{"formula": "AuAl", "sg": "P21/m", "xc": "LDA", "volume of the unit cell [Å³]": 66.44, "number of formula units Z": 2, "volume per atom [Å³]": 16.61}
{"formula": "tetragonal HfMoN₂", "sg": "P4/mmm, #123", "xc": "r²SCAN", "volume of the unit cell [Å³]": 44.20, "number of formula units Z": 1}
{"formula": "orthorhombic B₄NPAs₂", "sg": "Pmm2, #25", "xc": "PBE+D3(BJ)", "cell volume V (8 atoms) [Å³]": 118.0, "volume per atom [Å³]": 14.76}
{"formula": "rhombohedral VNbC₂", "sg": "R3̄m, #166", "xc": "PET-OMAD-S (machine-learned potential)", "volume of the conventional unit cell (hexagonal axes, 12 atoms) [Å³]": 118.8, "volume per atom [Å³]": 9.902}
{"formula": "La2NiAlO6", "sg": "C2/m", "xc": "PBE", "unit cell volume (20 atoms) [Å³]": 230.6}
{"formula": "hexagonal KLiTe", "sg": "P6₃/mmc, #194", "xc": "PBEsol", "volume of the conventional unit cell [Å³]": 181.5, "number of atoms in the cell": 6}
{"formula": "BaCu2Te2", "sg": "I4/mmm", "xc": "r2SCAN+rVV10", "volume of the conventional unit cell [Å³]": 254.6, "number of atoms in the cell": 10}
{"formula": "cubic NiV₂", "sg": "Fm3̄m, #225", "xc": "LDA", "unit cell volume (12 atoms) [Å³]": 162.6}